Formula, Space group, Functional, Result
orthorhombic Ca5MgCu2 intermetallic, Immm, r2SCAN, states at the Fermi level per eV per atom of its element (Ca 3d) 0.55; states at the Fermi level per eV per atom of its element (Cu 3d) 0.041
tetragonal Rh2AuIn2 intermetallic, P4/mbm, r2SCAN, states at the Fermi level per eV per atom of its element (Rh 4d) 0.53; states at the Fermi level per eV per atom of its element (Au 5d) 0.092; states at the Fermi level per eV per atom of its element (In 5s) 0.035; states at the Fermi level per eV per atom of its element (In 5p) 0.25
tetragonal Ba2Pt4AgSn3 intermetallic, P-4m2, r2SCAN, states at the Fermi level per eV per atom of its element (Ba 5d) 0.48; states at the Fermi level per eV per atom of its element (Pt 5d) 0.30; states at the Fermi level per eV per atom of its element (Ag 4d) 0.063; states at the Fermi level per eV per atom of its element (Sn 5s) 0.055; states at the Fermi level per eV per atom of its element (Sn 5p) 0.62
monoclinic CuAu8Zn2 intermetallic, C2/m, r2SCAN, states at the Fermi level per eV per atom of its element (Cu 3d) 0.12; states at the Fermi level per eV per atom of its element (Au 5d) 0.071; states at the Fermi level per eV per atom of its element (Zn 3d) 0.005
Ba2Sn3Bi4, P-1, r2SCAN+rVV10, states at the Fermi level per eV per atom of its element (Ba 5d) 0.23; states at the Fermi level per eV per atom of its element (Sn 5s) 0.054; states at the Fermi level per eV per atom of its element (Sn 5p) 0.27; states at the Fermi level per eV per atom of its element (Bi 6s) 0.028; states at the Fermi level per eV per atom of its element (Bi 6p) 0.65
tetragonal Sr2Pd4InGa3 intermetallic, P-4m2, r2SCAN, states at the Fermi level per eV per atom of its element (Sr 4d) 0.43; states at the Fermi level per eV per atom of its element (Pd 4d) 0.25; states at the Fermi level per eV per atom of its element (In 5s) 0.067; states at the Fermi level per eV per atom of its element (In 5p) 0.63; states at the Fermi level per eV per atom of its element (Ga 4s) 0.083; states at the Fermi level per eV per atom of its element (Ga 4p) 0.57
cubic BaCaMgZn intermetallic, F-43m, r2SCAN, states at the Fermi level per eV per atom of its element (Ba 5d) 1.44; states at the Fermi level per eV per atom of its element (Ca 3d) 0.51; states at the Fermi level per eV per atom of its element (Zn 3d) 0.005
tetragonal ScHf2Rh3 intermetallic, P4/mmm, r2SCAN, states at the Fermi level per eV per atom of its element (Sc 3d) 0.54; states at the Fermi level per eV per atom of its element (Hf 5d) 0.77; states at the Fermi level per eV per atom of its element (Rh 4d) 0.66